Computed values

r2SCAN+rVV10 predicts that Sc4SnBiTe2 in P2/m has a modulus of rigidity (G) of 39.6 GPa, an E of 99.0 GPa, a Poisson's ratio of 0.25, a density ρ of 6.16 g/cm^3, an incompressibility K of 66.2 GPa and a universal anisotropy index (5G_V/G_R + K_V/K_R − 6) of 0.94.